DFT results

Q: What does DFT-r2SCAN give for the 189Os Mössbauer spectrum of CeOs2 (space group Fd-3m)?
A: The Os Mössbauer isomer shift with respect to the ¹⁸⁹Ir source is -1.49 mm/s.

Task: estimate the r2SCAN+rVV10 result for recoil-free γ-ray resonance absorption by osmium-189 in OsF6 (space group Pnma).
Answer: Os Mössbauer isomer shift with respect to the ¹⁸⁹Ir source -0.86 mm/s

Task: estimate the r2SCAN+rVV10 result for recoil-free γ-ray resonance absorption by osmium-189 in CoOs(NH3)6(SCN)6 (space group P-1).
Answer: Os Mössbauer isomer shift with respect to the ¹⁸⁹Ir source 1.06 mm/s